Computed values

| crystal | symmetry | case | method | result |
|---|---|---|---|---|
| TaRh5Al4 | P4/mmm | - | r2SCAN | states at the Fermi level 0.26 per eV per atom |
| Cd3BeS4 | I-42m, No. 121 | - | r2SCAN, Reuss's bound at 300 K | Reuss bulk modulus at 300 K by r2SCAN 66.2 GPa |
| Ti2CoSi2 | P4/mbm, No. 127 | - | r2SCAN | shear modulus 123 GPa; Young's modulus 299 GPa; Poisson ratio 0.22; density 5.15 g/cm³; hydrostatic bulk modulus 177 GPa; universal anisotropy index 0.22 |
| La2(CN2)NCl | Cmmm, No. 65 | at 600 K | r2SCAN | median speed (heat carriers) 2.4 km/s |
| LaMo2SbO9 | C2/c, No. 15 | - | r2SCAN | mean Bader charge (La) 2.34 e; mean Bader charge (Mo) 2.74 e; mean Bader charge (Sb) 2.01 e; mean Bader charge (O) -1.09 e |
| La3AlS | Pm-3m, No. 221 | - | PET-OMat-S (machine-learned potential) | lowest optical phonon at the zone centre (negative if imaginary) 46.38 cm⁻¹ |
| Co4PdSi5 | P4/m, No. 83 | - | r2SCAN | density of states within about 0.2 eV of the Fermi level 0.428 states/eV per atom; spin polarisation near the Fermi level -19.26 %; largest spin moment on one atom 0.515 μB |
| NiTiTaO6 | P42nm, No. 102 | - | r2SCAN+U and HSE06 | largest shear thickness coupling k2 0.1 %; largest clamped film e31f 0.12 C/m²; largest harvesting figure 0.05 GPa |